DFT results

NiRh₂Cu [#99] was studied in r²SCAN, where its net magnetic moment per f.u. equals 1.29 Bohr magnetons. Within r²SCAN+rVV10, Nd5Zn4Cl2 [I4/mmm] (remark: 4f moments left out; the magnetic order is undecided) is found to have a net moment of 0.47 μB/formula unit. Cs₁₂TiSn₃Te₁₂ [#1] was studied in HSEsol, where its net magnetic moment equals 0.00 μB/formula unit. Fe₃VO₆ [#12] was studied in r²SCAN+U, where its total spin moment per formula unit equals 0.00 μB.